Sc4Au3Zn (R-3m) by DFT (r2SCAN) → N(E_F) 0.64 per eV per atom
PtSn₄ (P4/nbm, #125) by DFT (r2SCAN) → N(E_F) 0.45 per eV per atom